First-principles data

- SrNiSi (P21/c, no. 14): r2SCAN optical dielectric constant (real part, 633 nm) 0.49, optical dielectric constant (imaginary part, 633 nm) 12
- Cu2CdSiSe2S2 (C2, no. 5), hydrogen in an interstitial position, in the growth that favours it most: r2SCAN with HSE06 band edges formation energy (EF = Eg/2) 1.83 eV
- Tl2TaCl6 (P-3m1, no. 164): r2SCAN B0 16 GPa
- Rh2SnBi (P-6m2, no. 187): r2SCAN electronic density of states at the Fermi level N(EF) 0.45 per eV per atom
- Cs2PuI2Cl2 (I4/mmm, no. 139): r2SCAN+rVV10 nearest-neighbour Pu–Cl distance 2.79 Å, nearest-neighbour Pu–I distance 3.20 Å, nearest-neighbour Cs–Cl distance 3.73 Å
- Mg2Mn2C3 (C2/m), (201) surface: r2SCAN work function 3.23 eV
- (SeOF3)(PF6) (Pnma): r2SCAN+rVV10 average volume per atom 12.5 Å³ per atom
- BaAg2VSe3S (P1): r2SCAN+rVV10 magnetic moment at the V site 1.04 Bohr magnetons, magnetic moment at the S site -0.04 Bohr magnetons
- V3Au2 (I4/mmm), dilute As solute: r2SCAN (remark: it replaces V; with a chemical potential of -0.09 eV for the replaced atom) solution energy relative to the elemental solute -0.48 eV
- Pd2Te (P-62m, no. 189): r2SCAN ΔHf -0.22 eV/atom
- Y2Pd9Cu (P4/mmm, no. 123): r2SCAN average volume per atom 16.2 Å³ per atom
- K3Gd(BH4)6 (P21/c): r2SCAN nearest-neighbour B–H distance 1.21 Å, nearest-neighbour Gd–H distance 2.31 Å, nearest-neighbour K–H distance 2.62 Å
- BaMn2Sn2 (I4/mmm, no. 139), (103) face, terminated by Mn over Sn: r2SCAN directionally averaged tensile surface stress 0.3 N/m
- Sn33.33O66.67 glass, nitrogen at the oxygen position, mean over sites: HSE06 (remark: this method missed its lab check; a learned potential made the glass; only 2 of 6 sites gave a value) vertical charge transition level above the VBM, charge 0 to +1 -0.10 eV, vertical CTL (0 → +1) depth from the CBM 2.39 eV
- NiNpSn2O8 (Cmmm, no. 65): r2SCAN+U average volume per atom 12.4 Å³ per atom
- Rb2AuO2 (I4/mmm, no. 139): r2SCAN+rVV10 electron DOS effective mass 10 m_0, 300 K effective density of conduction-band states NC 8e+20 per cm³, gap to the next-higher conduction band in the same spin channel 2.63 eV, effective mass (holes) 12 m_0, mdh* 10 m_0, effective density of states for holes at room temperature 8.1e+20 per cm³